Simulation summary

MgAu2Sb [P4/mmm] | r²SCAN | volume of the conventional unit cell (4 atoms) 79.84 Å³
HfNbGaC [P-3m1] | HISS | volume of the conventional unit cell 120.9 Å³ | number of atoms in the cell 8
Sn2GeTe3 [P-3m1] | r2SCAN+rVV10 | volume of the conventional unit cell 178.3 Å³ | number of formula units Z 1
HgBe2Te3 [I-4m2] | r2SCAN+rVV10 | volume of the conventional unit cell (12 atoms) 313.3 Å³
1T-HfTe2 | r²SCAN | volume of the conventional unit cell 97.11 Å³ | number of atoms in the cell 3 | volume per atom 32.37 Å³
LuYAsSb [R3m] | HSE | volume of the conventional unit cell (hexagonal axes, 12 atoms) 315.7 Å³
Hf3In3Al2 [P-62m] | r²SCAN | volume of the conventional unit cell 163.7 Å³ | number of atoms in the cell 8
BaLaAgFeO5 [P4/nmm] | r2SCAN+U | volume of the conventional unit cell (18 atoms) 260.3 Å³ | volume per atom 14.46 Å³
Si5C3Ge2 [Imm2] | GGA-PBE | volume of the conventional unit cell 273.0 Å³ | number of atoms in the cell 20
BHS [R3m] | vdW-DF3-opt2 | volume of the conventional unit cell (hexagonal axes, Z = 3) 112.9 Å³
Cu2CdSnSe3S [Cm] | r²SCAN | volume of the conventional unit cell (16 atoms) 378.7 Å³ | volume per atom 23.67 Å³
Sc3HfZr2Ir6 [C2/m] | HSE | volume of the conventional unit cell (24 atoms) 409.2 Å³
Hf4SeS [P-6m2] | GGA-PBEsol | volume of the conventional unit cell (6 atoms) 117.3 Å³
TaReSi [P-62m] | PET-OMat-S (machine-learned potential) | volume of the conventional unit cell (Z = 3) 135.0 Å³ | volume per atom 15.00 Å³
Ba2Ag2SbP [P-6m2] | r2SCAN+rVV10 | volume of the conventional unit cell 171.1 Å³ | number of formula units Z 1 | volume per atom 28.51 Å³
PbSrHf2O6 [P-6m2] | LAK | volume of the conventional unit cell 157.1 Å³ | number of atoms in the cell 10 | volume per atom 15.71 Å³
PtGe2 [Pnnm] | r2SCAN+rVV10 | volume of the conventional unit cell (Z = 2) 104.9 Å³
LaCuSi [P63/mmc] | GGA-PBEsol | volume of the conventional unit cell (6 atoms) 124.3 Å³
In4AsPSb2 [I-4] | GGA-PBEsol | volume of the conventional unit cell 487.3 Å³ | number of formula units Z 2
NdAlO3 perovskite [R-3c] | r2SCAN+D3 | volume of the conventional unit cell (hexagonal axes, 30 atoms) 315.3 Å³
1T-SnSe2 | LDA | volume of the conventional unit cell 74.84 Å³ | number of formula units Z 1 | volume per atom 24.95 Å³
Co3S4 [Fd-3m] | PET-OMATPES (a learned potential that was trained on r2SCAN), at its own relaxed structure and not DFT's | volume of the conventional unit cell (56 atoms) 786.2 Å³
Zn2P2S [I-4m2] | r2SCANh | volume of the conventional unit cell (Z = 8) 822.4 Å³
NiAl [P3m1] | OFR2 | volume of the conventional unit cell (6 atoms) 74.23 Å³
SrHfNb2O8 [P-3m1] | r²SCAN | volume of the conventional unit cell 203.6 Å³ | number of atoms in the cell 12
Sr2GdPd4As4 [Pmmm] | r²SCAN | volume of the conventional unit cell (11 atoms) 230.1 Å³
Sr2Mg7P [P-3] | r²SCAN | volume of the conventional unit cell 1118 Å³ | number of atoms in the cell 40 | volume per atom 27.94 Å³
Ag2MnGaSe4 [Fmm2] | GGA-PBEsol | volume of the conventional unit cell 769.5 Å³ | number of atoms in the cell 32
CoFeAu2O4 [R-3m] | r2SCAN+U | volume of the conventional unit cell (hexagonal axes, 24 atoms) 280.6 Å³
LuScSe2 [R-3m] | GGA-PBEsol | volume of the conventional unit cell (hexagonal axes, Z = 3) 246.4 Å³ | volume per atom 20.53 Å³
Hf [R-3m] | GGA-PBEsol | volume of the conventional unit cell (hexagonal axes) 194.2 Å³ | number of atoms in the cell 9
WTeO6 [Cmmm] | GGA-PBEsol | volume of the conventional unit cell (Z = 6) 708.8 Å³